## cubic RbAu(110)/cubic CsCl(110) heterointerface
r²SCAN+rVV10 with HSE06 band edges results
valence band offset ΔE_v (positive if lower in the substrate): 4.20 eV
conduction band offset ΔE_c (positive if lower in the substrate): -2.21 eV

## L21 YAu₂In, (111) surface plane, outermost layer Au, subsurface Y
r2SCAN results
workfunction: 4.2 eV

## BaZrAs₂ [P6₃/mmc, hexagonal]
OFR2 results
calculated E_g: 0.0 eV

## LaAlTe₂ [Pm, monoclinic]
HSE06+SOC results
σ/τ in the direction of maximum conductivity at zero doping and T = 300 K: 3.7e-05 ×10¹⁸ per Ω m s
σ/τ in the direction of maximum conductivity at zero doping and T = 600 K: 0.025 ×10¹⁸ per Ω m s
σ/τ in the direction of maximum conductivity at zero doping and T = 900 K: 0.30 ×10¹⁸ per Ω m s
σ_2/τ (undoped, 300 K): 2.3e-05 ×10¹⁸ per Ω m s
σ_2/τ (undoped, 600 K): 0.016 ×10¹⁸ per Ω m s
σ_2/τ (undoped, 900 K): 0.19 ×10¹⁸ per Ω m s